Compound; Symmetry; Method; Result
KNa2SbS2Se2; Fmm2; PET-OMAD-S+D3(BJ) (machine-learned potential); conventional cell volume (Z = 4) 768.1 Å³
O3-type NaCrS2; -; r2SCAN; "volume of the unit cell (hexagonal axes) 214.3 Å³; number of atoms in the cell 12"
Hg; P6/mmm; r2SCAN; "volume of the conventional unit cell 105.6 Å³; number of atoms in the cell 4"
GaAl(BO3)2; R-3; r2SCAN; "unit cell volume (hexagonal axes) 247.2 Å³; number of formula units Z 3"
MgZn2-type YRu2; -; PBEsol; "volume of the conventional unit cell 206.6 Å³; number of formula units Z 4"
Sn4As3; R-3m; r²SCAN+rVV10; unit cell volume (hexagonal axes, Z = 3) 523.5 Å³
RbKAgAs; P21/m; N12; "unit-cell volume 250.7 Å³; number of formula units Z 2"
NaGaSe2O8; C2/m; PBEsol; unit cell volume (24 atoms) 318.2 Å³
Al4NPSb2; R3m; PET-MAD-S 1.6 (machine-learned potential); "conventional cell volume (hexagonal axes) 523.4 Å³; number of atoms in the cell 24"
Ac2ONF; P3m1; r2SCAN; "cell volume V 95.75 Å³; number of atoms in the cell 5; volume per atom 19.15 Å³"
MgBe15Si16As16P16; P1; r²SCANh; cell volume V (64 atoms) 1148 Å³
Ga4BP5; I-4m2; r2SCAN; "volume of the unit cell 367.8 Å³; number of formula units Z 2; volume per atom 18.39 Å³"
Au5Ag; P-62m; PBEsol; "conventional cell volume 101.6 Å³; number of atoms in the cell 6"
CoPdGe2Si2; R-3m; rev-vdW-DF2; "unit cell volume (hexagonal axes) 278.6 Å³; number of atoms in the cell 18"
C2H9N4O4As; Cc; SevenNet-0+D3(BJ) (machine-learned potential); "volume of the unit cell 754.6 Å³; number of formula units Z 4; volume per atom 9.433 Å³"
Ta4N; P21/c; r2SCAN; "unit cell volume 155.8 Å³; number of atoms in the cell 10"
NiMnF4; Cmmm; HSE06; volume of the conventional unit cell (12 atoms) 146.8 Å³
Ni3Ga2Al; P-3m1; r2SCAN; "unit cell volume 71.09 Å³; number of atoms in the cell 6"
Mg2Hg3Te5; I-4m2; r²SCAN+rVV10; unit cell volume (20 atoms) 686.0 Å³
SnP2Se6; R3; r²SCAN+rVV10; "unit cell volume (hexagonal axes) 703.1 Å³; number of atoms in the cell 27"
KLaHf2O6; I-42m; PBEsol; "unit-cell volume 269.2 Å³; number of atoms in the cell 20; volume per atom 13.46 Å³"
Mg2Ag3In; Cmmm; r2SCAN; "conventional cell volume 445.0 Å³; number of atoms in the cell 24"
Ti4NiGaN2; P-6m2; PBEsol; "unit cell volume (8 atoms) 96.96 Å³; volume per atom 12.12 Å³"
KRuBi2O6; R3; PBEsol; cell volume V (hexagonal axes, 30 atoms) 450.4 Å³
Li2SnSTe2; P3m1; LDA; "unit cell volume 132.5 Å³; number of atoms in the cell 6"
RuCo6Ag3; P3m1; MACE-MPA-0 (machine-learned potential); "unit cell volume 135.3 Å³; number of formula units Z 1"
CaCoPdGe2; I-4m2; PBEsol; "volume of the conventional unit cell 170.5 Å³; number of formula units Z 2"
CuZnS2; P3m1; PBE; "cell volume (Z = 1) 75.98 Å³; volume per atom 19.00 Å³"
MgIn2SnO6; P-6m2; r2SCAN; "unit-cell volume 126.5 Å³; number of atoms in the cell 10; volume per atom 12.65 Å³"
SnCuO2; Cm; r²SCAN+rVV10; "cell volume V 226.0 Å³; number of atoms in the cell 16"
Ti9Zn3C2N; P-3m1; r²SCAN+D3(BJ); "cell volume V (15 atoms) 207.5 Å³; volume per atom 13.83 Å³"
In3AlGaP5; Cm; PET-OMat-S (machine-learned potential); "volume of the conventional unit cell 480.3 Å³; number of atoms in the cell 20; volume per atom 24.02 Å³"